Simulation summary

Au substituting for Pt in AlCu3Pt4 (C2/m) (1 out of 16) was studied in DFT-LDA (remark: doubtful: it includes the strain energy of another functional's geometry), where its substitution energy E_sub equals 0.37 eV.

Within DFT (PBEsol), H substituting for O (site 2 of 6) in ordered Mg0.5Zn0.5O (Pm) (1 out of 16) is found to have a substitution energy E_sub of 5.59 eV.